First-principles data

Crystal & Space group & Case & Method & Remark & Result \\
\hline
CoPdTe4 & C2/m, No. 12 & - & r²SCAN+rVV10 & - & mean atoms-in-molecules (AIM) basin volume for Co 12.3 Å³; mean atoms-in-molecules (AIM) basin volume for Pd 18.1 Å³; mean atoms-in-molecules (AIM) basin volume for Te 27.7 Å³ \\
Cs4RbCuSb2 & R-3m, No. 166 & - & r²SCAN+rVV10 & - & electron effective mass m* 0.24 m0 \\
ZrGe2 & Cmcm & - & r²SCAN with the coupling to phonons & - & Sommerfeld coefficient γ (r2SCAN, SOC-corrected where applicable) 2.31 mJ/(mol K²) \\
BaSrMgAsP & Cmc21 & electrons & r²SCAN + spin-orbit coupling & - & max. power factor/τ (Seebeck magnitude ≥ 100 μV/K, T = 300 K) 3.5 ×10¹⁰ W/(m K² s); max. power factor/τ (Seebeck magnitude ≥ 100 μV/K, T = 600 K) 10 ×10¹⁰ W/(m K² s); max. power factor/τ (Seebeck magnitude ≥ 100 μV/K, T = 900 K) 27 ×10¹⁰ W/(m K² s) \\
Sc8Co12ZnSi3 & P-3m1, No. 164 & (0001) surface & r2SCAN & - & work function 3.34 eV \\
Ba2SrWO6 & R-3, No. 148 & La_Ba & r²SCAN with HSE06 band edges & further charges may be stable & E_ZPL (hole capture, initial charge 0) 3.83 eV; lattice relaxation energy for hole capture by the 0 charge state 0.92 eV; avg. phonon energy (h⁺ capture at q = 0) 74 meV; HR factor S, lower limit (h⁺ capture, charge state 0) 12.4; classical energy barrier for hole capture by multiphonon emission at charge 0 2.31 eV; emission peak energy for radiative hole capture in charge state 0 2.91 eV \\
Zr2ON2 & P1, No. 1 & V_Zr×, 1a site (0.0, 0.5, 0.49), Zr-rich conditions & r2SCAN & - & formation energy without structural relaxation 13.87 eV; Δμ_tot 2 μ_B \\
MgPd6As & P4/mmm, No. 123 & - & r2SCAN & - & Im ε_inter at ħω = 0.5 eV 40; Im ε_inter at ħω = 0.75 eV 45; Im ε_inter at ħω = 1 eV 48; Im ε_inter at ħω = 1.25 eV 36; Im ε_inter at ħω = 1.5 eV 32; Im ε_inter at ħω = 2 eV 31 \\
G-phase Zr6Co7Al16 & - & - & r2SCAN & - & elastic tensor component C11 252 GPa; elastic tensor component C12 80.5 GPa; elastic tensor component C44 111 GPa \\
Hf2Co2Ga & Immm & - & r2SCAN & - & occupation n_5d per Hf atom 3.1; barycentre of the filled part of the Hf 5d band referenced to the Fermi energy -2.47 eV; occupation n_3d per Co atom 7.8; barycentre of the filled part of the Co 3d band referenced to the Fermi energy -2.33 eV; occupation n_4s per Ga atom 1.2; barycentre of the filled part of the Ga 4s band referenced to the Fermi energy -7.44 eV \\
RbHgAuS2 & P2/c & - & r²SCAN+rVV10 shifted to the HSE06 gap & - & calculated absorption onset relative to the band gap 0.52 eV; photon energy at which the direct absorption coefficient reaches 10 μm⁻¹ 3.12 eV; α_dir(589 nm) 0.00 per μm; η_max of an ideal 0.5 μm thick solar cell (direct transitions only) 4.0 % \\
BaAs2F8 & C2/m, No. 12 & - & r²SCAN+rVV10 & - & elastic tensor component C44 7.2 GPa; elastic tensor component C55 16.6 GPa; elastic tensor component C66 11.3 GPa; elastic tensor component C15 2.7 GPa; elastic tensor component C25 -8.4 GPa; elastic tensor component C35 4.5 GPa \\